When P63/mmc InGaO3(10-10) on Pbam Pb3O4(110) is calculated with r2SCAN+rVV10, the work of separation is 0.865 J/m², the shortest distance across is 1.90 Å and the interface dipole is 1.06 eV.
When P2_1/c Pb2O3(10-1) with a P6_3/mcm Zr5Al3C(10-10) overlayer is calculated with r2SCAN+rVV10 (remark: this method failed a lab check: work of separation), the work of separation is 4.54 J/m².
When R-3m BaGeF6(01-12) on P4mm BaTiO3(110) is calculated with r2SCAN+rVV10, the work of separation is 1.08 J/m², the shortest distance across is 2.21 Å and the interface dipole is -0.210 eV.
When P6_3mc GaN(10-10) with a Fm-3m Pd(100) overlayer is calculated with r2SCAN+rVV10 (remark: this method failed a lab check: work of separation), the work of separation is 2.71 J/m².
When P4mm PbTiO3(100) with a P-4m2 InGaAs2(100) [zincblende (110)] overlayer is calculated with r2SCAN+rVV10, the work of separation is 0.677 J/m², the shortest distance across is 2.21 Å and the interface dipole is 0.384 eV.
When Pnma GdAlO3(100) with a P4_2/mnm GeO2(100) overlayer is calculated with r2SCAN+rVV10, the work of separation is 2.59 J/m², the shortest distance across is 1.81 Å and the interface dipole is 1.35 eV.
When R-3m Bi2Se3(0001) with a P-6m2 InSe(0001) overlayer is calculated with r2SCAN+rVV10, the work of separation is 0.274 J/m², the shortest distance across is 3.74 Å and the interface dipole is -0.0102 eV.
When C2/m Ni3Sn4(100) on Im-3m W(110) is calculated with r2SCAN+rVV10, the work of separation is 3.55 J/m², the shortest distance across is 2.40 Å and the contact potential is -0.507 eV.
We ran r2SCAN+rVV10 on I4/mmm K2HgO2(001) with an I4/mcm CuAl2(101) overlayer (remark: this method failed a lab check: work of separation) and found that its work of separation is 0.308 J/m².
We ran r2SCAN+rVV10 on a Ta(110)/LiTaO3(10−10) stack (remark: this method failed a lab check: a work of adhesion's change between two substrates) and found that its work of separation is 2.23 J/m², its work of adhesion (at most twice the metal's surface energy) is 2.23 J/m² and its contact angle is 103 degrees.
We ran r2SCAN+rVV10 on P-3m1 La2O2S(0001) on P-3m1 Pd3P2S8(0001) and found that its work of separation is 0.13 J/m², its shortest distance across is 3.19 Å and its interface dipole is 0.13 eV.
We ran r2SCAN+rVV10 on a Pd(111)/Al-terminated Ti2AlN(0001) stack (remark: this method failed its lab check) and found that its work of separation is 4.67 J/m², its work of adhesion (at most twice the metal's surface energy) is 3.78 J/m² and its contact angle is 0 degrees.
We ran r2SCAN+rVV10 on P4/mbm YB4(100) on Cmcm YGe3(001) and found that its work of separation is 2.21 J/m², its shortest distance across is 2.07 Å and its contact potential is -0.33 eV.
We ran r2SCAN+rVV10 on Pnma Ru4Si3(001) on R-3m Cs2O(0001) (remark: this method failed a lab check: work of separation) and found that its work of separation is 0.62 J/m².
We ran r2SCAN+rVV10 on Cmc2_1 SrBi2Ta2O9(100) with a Pnma Sb2Se3(100) overlayer and found that its work of separation is 0.38 J/m², its shortest distance across is 2.13 Å and its interface dipole is -0.45 eV.
We ran r2SCAN+rVV10 on P-3m1 Mg3Sb2(10-11) with a R-3c Al2O3(0001) overlayer and found that its work of separation is 1.75 J/m², its shortest distance across is 2.00 Å and its interface dipole is 0.49 eV.
When an In(101)/CaMoO4(001) stack is calculated with r2SCAN+rVV10 (remark: this method failed a lab check: a work of adhesion's change between two substrates), the work of separation is 0.36 J/m², the work of adhesion (at most twice the metal's surface energy) is 0.36 J/m² and the contact angle is 108 degrees.
We ran r2SCAN+rVV10 on P2_1/c Pb2O3(100) with a F-43m BP(110) overlayer and found that its work of separation is 1.62 J/m², its shortest distance across is 1.38 Å and its interface dipole is 0.935 eV.
When Fm-3m BaTe(100) with a P-3m1 La2O2S(0001) overlayer is calculated with r2SCAN+rVV10, the work of separation is 0.60 J/m², the shortest distance across is 2.56 Å and the interface dipole is -0.56 eV.
When R-3m Bi2Se3(0001) with a P6_3mc InN(0001)A overlayer is calculated with r2SCAN+rVV10, the work of separation is 0.96 J/m², the shortest distance across is 1.84 Å and the interface dipole is -0.61 eV.
We ran r2SCAN+rVV10 on P-3m1 MgI2(0001) on Pnna GeAsSe(001) and found that its work of separation is 0.196 J/m², its shortest distance across is 3.76 Å and its interface dipole is -0.0959 eV.
We ran r2SCAN+rVV10 on P4_2/mnm SnO2(110) with a R-3m Ba2PCl(10-14) overlayer, lattice match 3 and found that its work of separation is 1.47 J/m², its shortest distance across is 2.55 Å and its interface dipole is -3.48 eV.
When I41/a CaMoO4(112) on F-43m BeS(110) is calculated with r2SCAN+rVV10, the work of separation is 0.67 J/m², the shortest distance across is 1.57 Å and the interface dipole is -1.10 eV.
We ran r2SCAN+rVV10 on Sr(001) on VB(101) (CrB structure) and found that its work of separation is 1.82 J/m², its work of adhesion (at most twice the metal's surface energy) is 0.84 J/m², its contact angle is 0 degrees and its spacing is 2.05 Å.
We ran r2SCAN+rVV10 on P4/mmm MnIr(110) on F-43m CuBr(110) (remark: this method failed a lab check: work of separation) and found that its work of separation is 2.20 J/m².
When C2/m Ni3Sn4(20-1) on Cmce Ga(111) is calculated with r2SCAN+rVV10, the work of separation is 2.16 J/m², the shortest distance across is 2.34 Å and the contact potential is 0.0482 eV.
When P21/c CaTiSiO5(100) on P63/mmc K3P(10-11) is calculated with r2SCAN+rVV10, the work of separation is 0.63 J/m², the shortest distance across is 2.53 Å and the interface dipole is 2.09 eV.
When P-3m1 CaZn2As2(0001) with a Fm-3m AcH2(111) overlayer is calculated with r2SCAN+rVV10 (remark: this method failed a lab check: work of separation), the work of separation is 1.67 J/m².
When R-3 MgTiO3(10-14) with a F-43m InP(110) overlayer is calculated with r2SCAN+rVV10, the work of separation is 0.70 J/m², the shortest distance across is 2.16 Å and the interface dipole is 0.35 eV.
When Fm-3m TiC(100) with a P4_2/mnm TaO2(110) overlayer is calculated with r2SCAN+rVV10, the work of separation is 1.16 J/m², the shortest distance across is 2.04 Å and the contact potential is 0.276 eV.
When Cu(001) on Ti-ended Ti2AlC(0001) (211 MAX structure) is calculated with r2SCAN+rVV10 (remark: this method failed its lab check), the work of separation is 4.32 J/m², the work of adhesion (at most twice the metal's surface energy) is 4.04 J/m² and the contact angle is 0 degrees.
We ran r2SCAN+rVV10 on P6_3/m Si3N4(0001) with a Fd-3m Si(111) overlayer and found that its work of separation is 2.95 J/m² and its shortest distance across is 1.84 Å.